| formula | space group | method | density [g/cm³] | cohesive energy [eV/atom] | states at Fermi level [per eV per atom] |
|---|---|---|---|---|---|
| MnNi2Pt | P4/mmm, tetragonal | r2SCAN | 12.15 | 4.91 | 0.47 |